{"formula": "V5CoPt4", "sg": "P4/mmm", "xc": "r²SCAN", "net magnetic moment μ [μ_B/atom]": 0.00}
{"formula": "Fe4 Mn1 Ni1 Pt2", "sg": "P2/m, no. 10", "case": "Pmmm atomic arrangement", "xc": "r²SCAN", "net magnetic moment μ [μ_B/atom]": 2.16}
{"formula": "K3Fe2O4", "sg": "Fdd2", "xc": "r²SCAN+U", "net magnetic moment μ [μ_B/atom]": 0.11}
{"formula": "Ru1 Ti3 (110)", "sg": "Fm3̄m, no. 225", "case": "8.8 Å thick film", "xc": "PBEsol", "net magnetic moment μ [μ_B/atom]": 0.08}
{"formula": "L12 LuAl₃", "xc": "r²SCAN", "net magnetic moment μ [μ_B/atom]": 0.00}
{"formula": "Cd1 Ni1 O3", "sg": "R3̄, no. 148", "xc": "r²SCAN+U+rVV10", "net magnetic moment μ [μ_B/atom]": 0.00}
{"formula": "Cu3Se2", "sg": "P-421m", "xc": "r²SCAN+rVV10", "remark": "the magnetic order is undecided", "net magnetic moment μ [μ_B/atom]": 0.11}
{"formula": "SiAs5", "sg": "P2/m", "xc": "r²SCAN+rVV10", "net magnetic moment μ [μ_B/atom]": 0.00}
{"formula": "Y3InTe6", "sg": "Cmc21", "xc": "r²SCAN+rVV10", "net magnetic moment μ [μ_B/atom]": 0.00}
{"formula": "YNb3C3", "sg": "P42/mnm", "xc": "r²SCAN", "net magnetic moment μ [μ_B/atom]": 0.00}
{"formula": "Ga1 P1 S1 Zn1", "sg": "R3m, no. 160", "xc": "r²SCAN", "net magnetic moment μ [μ_B/atom]": 0.00}
{"formula": "F6 Nb1 Sn1", "sg": "P4₂/nmc, no. 137", "xc": "r²SCAN+rVV10", "net magnetic moment μ [μ_B/atom]": 0.00}
{"formula": "FeNi2CuN", "sg": "P4/mmm", "xc": "r²SCAN", "net magnetic moment μ [μ_B/atom]": 0.00}
{"formula": "Ba3 Ir1 O9 Ru2", "sg": "R3̄m, no. 166", "xc": "r²SCAN", "net magnetic moment μ [μ_B/atom]": 0.00}
{"formula": "O4 Os1 Tl1", "sg": "I4₁/a, no. 88", "xc": "r²SCAN", "net magnetic moment μ [μ_B/atom]": 0.00}
{"formula": "Ca2 Co1 Ni3", "sg": "C2/m, no. 12", "xc": "HSE06", "remark": "doubtful: the cell isn't fully relaxed", "net magnetic moment μ [μ_B/atom]": 0.23}
{"formula": "B2 Fe3 Tl2", "sg": "Cmmm, no. 65", "xc": "PBEsol", "net magnetic moment μ [μ_B/atom]": 0.71}
{"formula": "Co1 Cu1 Mg1 O4", "sg": "Imma, no. 74", "xc": "r²SCAN+U", "net magnetic moment μ [μ_B/atom]": 0.00}
{"formula": "Al1 Li1 Si1 Te4", "sg": "I4̄, no. 82", "xc": "r²SCAN+rVV10", "net magnetic moment μ [μ_B/atom]": 0.00}
{"formula": "Y2CoCu3Ga4", "sg": "P-4m2", "xc": "r²SCAN", "net magnetic moment μ [μ_B/atom]": 0.00}
{"formula": "B20 iron monogermanide", "measured": "saturation moment per atom = 0.5 μB (B20, bulk, field-saturated helimagnet)", "xc": "r²SCAN", "net magnetic moment μ [μ_B/atom]": 0.00}
{"formula": "Ba1 Ni1 O4 Sr1", "sg": "Cmcm, no. 63", "xc": "PBEsol", "net magnetic moment μ [μ_B/atom]": 0.08}
{"formula": "defect chalcopyrite manganese gallium sulfide", "xc": "r²SCAN", "net magnetic moment μ [μ_B/atom]": 0.00}
{"formula": "cerium monoxide", "sg": "Fm3̄m, no. 225", "xc": "r²SCAN+U", "net magnetic moment μ [μ_B/atom]": 0.00}
{"formula": "As3 Bi4 Se1", "sg": "Pm, no. 6", "xc": "PBEsol", "net magnetic moment μ [μ_B/atom]": 0.00}
{"formula": "Co1 Ga1 Pt1 Sc1", "sg": "F4̄3m, no. 216", "xc": "r²SCAN", "net magnetic moment μ [μ_B/atom]": 0.00}
{"formula": "Au1 Mn2 N1 Ni1", "sg": "P4/mmm, no. 123", "xc": "r²SCAN", "net magnetic moment μ [μ_B/atom]": 0.00}
{"formula": "1T-moly disulfide", "xc": "r²SCAN+rVV10", "net magnetic moment μ [μ_B/atom]": 0.00}
{"formula": "ordered Sn₀.₅Ge₀.₅Te", "sg": "Pm, no. 6", "xc": "r²SCAN+rVV10", "net magnetic moment μ [μ_B/atom]": 0.00}
{"formula": "ZnB2O4", "sg": "I-4", "xc": "r²SCAN", "net magnetic moment μ [μ_B/atom]": 0.00}
{"formula": "Cu2 Mn1 Pt2", "sg": "R3̄m, no. 166", "xc": "PBEsol", "remark": "not the ground state", "net magnetic moment μ [μ_B/atom]": 0.72}
{"formula": "Cu2Mn3Ti(PO4)6", "sg": "P1", "xc": "r²SCAN+U", "net magnetic moment μ [μ_B/atom]": 0.25}